Calculated properties

Sr2CaAs2 (P-3m1, #164) / r2SCAN+rVV10 / bulk modulus B0: 41 GPa
P4/nmm Ta2Se(001)/F-43m CuBr(110) junction / r2SCAN+rVV10 (remark: this method failed a lab check: work of separation) / work of interfacial separation: 0.17 J/m²
AgAu4Bi (P6/mmm, #191) / r²SCAN / ε2 at 0.5 eV excluding the intraband (Drude) term: 80 / ε2 at 0.75 eV excluding the intraband (Drude) term: 35 / ε2 at 1 eV excluding the intraband (Drude) term: 25 / ε2 at 1.25 eV excluding the intraband (Drude) term: 20 / ε2 at 1.5 eV excluding the intraband (Drude) term: 16 / ε2 at 2 eV excluding the intraband (Drude) term: 11
Bi2ZnCrO6 (P1, #1) / r2SCAN+U / per-atom electron population of the occupied Bi(6s) states: 1.8 / normalized first moment of the occupied Bi 6s projected density of states about the VBM: -8.85 eV / per-atom electron population of the occupied Bi(6p) states: 1.4 / normalized first moment of the occupied Bi 6p projected density of states about the VBM: -4.08 eV / per-atom electron population of the occupied Zn(3d) states: 9.9 / normalized first moment of the occupied Zn 3d projected density of states about the VBM: -5.22 eV
Ir(001) on Sn-ended SrSnO3(010) (orthorhombic perovskite structure) / r2SCAN+rVV10 with HSE06 band edges / Schottky barrier height for electrons: 1.26 eV
Ce5AcN6 (C2/m) / r²SCAN / nearest-neighbour Ce–N distance: 2.43 Å / nearest-neighbour Ac–N distance: 2.71 Å
NpS2Cl2 (C2/m) / r2SCAN+rVV10 / in-plane me*: 13 m0 / electron effective mass for density of states calculations: 7.7 m0 / effective DOS Nc (T = 300 K): 5.4e+20 per cm³ / energy distance to the next-lowest conduction band with the same spin orientation: 0.00 eV / hole eff. mass: 7.8 m0 / in-plane hole effective mass: 12 m0
Ca5InGa2 (I4/mcm, #140) / r²SCAN / reflectivity (450 nm): 63 % / reflectivity (550 nm): 62 % / reflectivity (633 nm): 57 % / reflectivity (650 nm): 57 %
orthorhombic Ca2Ge(102) slab / r²SCAN / surface energy per unit area: 0.8 J/m²
Ni3MnSe6 (R3, #146) / r²SCAN / modulus of rigidity (G): 34.5 GPa / Young modulus: 90.8 GPa / Poisson coefficient: 0.32 / mass density: 6.43 g/cm³ / bulk modulus: 82.0 GPa / universal elastic anisotropy index: 0.27
Mg4Ag15In (P4/mmm, #123) / r²SCAN / CIELAB lightness L*: 91 / CIE 1976 a* coordinate: 6 / CIELAB b*: 15 / CIELAB chroma C*: 16
Y2ScGaN4 (Cmmm, #65), on the lattice of Y2ScInN4 / HSE06 / theoretical VBM–CBM gap: 1.7 eV
PtRhF6 (C2, #5) / r²SCAN / net magnetization: 0.0 Bohr magnetons per atom
BiSbSTeSe (Cm, #8) / HSEsol / theoretical VBM–CBM gap: 0.5 eV
PtSeS (C2/m, #12), at 300 K / r2SCAN+rVV10 / a-axis κph within one 100 nm crystallite: 1.5 W m⁻¹ K⁻¹ / b-axis lattice thermal conductivity of a single 100 nm grain: 31 W m⁻¹ K⁻¹ / lattice thermal conductivity along the c axis within a single 100 nm grain: 25 W m⁻¹ K⁻¹
MgBeSe2 (I-42d, #122), vacant Se site (VSe) / r2SCAN with HSE06 band edges (remark: further charges may be stable) / E(2+/+) - E_VBM: 1.77 eV / E_CBM - E(2+/+): 1.88 eV / E(+/0) - E_VBM: 2.05 eV / E_CBM - E(+/0): 1.60 eV / E(0/2-) - E_VBM: 3.63 eV / E_CBM - E(0/2-): 0.02 eV
AlPS4 (P222) / HSE06 / theoretical VBM–CBM gap: 3.7 eV
In0.3125Ga0.6875As0.25Sb0.75/InAlSb (In content 25%) heterojunction, strained to GaSb (001) / HSE06 + spin-orbit coupling / conduction band offset (In0.25Al0.75Sb relative to In0.3125Ga0.6875As0.25Sb0.75): 0.807 eV / valence band offset (In0.3125Ga0.6875As0.25Sb0.75 relative to In0.25Al0.75Sb): 0.143 eV / theoretical band gap Eg of In0.3125Ga0.6875As0.25Sb0.75: 0.313 eV / theoretical band gap Eg of In0.25Al0.75Sb: 1.26 eV
tetragonal WO3 (P4/nmm, #129) / r²SCAN / mass density: 6.90 g/cm³ / energy above the convex hull of competing phases: 10 meV atom⁻¹ / atomization energy per atom: 6.43 eV atom⁻¹ [observed: WO3 (P21/c): density 7.16 g/cm³ (crystalline, approximate), cohesive energy 2439.8 kJ/mol (atomisation enthalpy at 298 K)]
Ni2Pt3Zn(001) slab (P4/mmm, #123), top layer a half layer of Zn, then Pt / r²SCAN / directionally averaged tensile surface stress: 1.6 N/m
Y2ScPt9 (P4/mmm, #123) / r²SCAN / ε2 at 3 eV excluding the intraband (Drude) term: 20 / ε2 at 5 eV excluding the intraband (Drude) term: 11
KLaSiS4 (P2_1, #4) / r2SCAN and r2SCAN+rVV10 (remark: signs depend on the cell's orientation) / r12 Pockels coefficient: 2.24 pm/V / r32 Pockels coefficient: 1.49 pm/V / r61 Pockels coefficient: 0.46 pm/V / r52 Pockels coefficient: -0.42 pm/V / r22 Pockels coefficient: 0.30 pm/V / r43 Pockels coefficient: 0.23 pm/V
Zr2ZnAl (P4/mmm, #123) / r²SCAN (remark: metallic, and in good metals electrons carry most of the heat) / Wiedemann–Franz estimate of the electron thermal conductivity in PBEsol at 300 K: 22 W m⁻¹ K⁻¹ / bulk-to-shear modulus ratio: 4.13 / longitudinal sound velocity: 4.86 km s⁻¹ / transverse elastic wave velocity vt: 2.08 km s⁻¹ / vm: 2.35 km s⁻¹ / characteristic Debye temperature Θ: 263 K / minimum lattice thermal conductivity κ_min: 0.71 W m⁻¹ K⁻¹
amorphous 29.9Ta2O5·39ZrO2·31.2HfO2 / r2SCAN+rVV10 (remark: a learned potential made the glass) / ρ: 7.464 g/cm³ / Young modulus: 124.755 GPa / average cation coordination number: 6.180 / mean bond length: 2.062 Å / ΔE_form: -3.358 eV atom⁻¹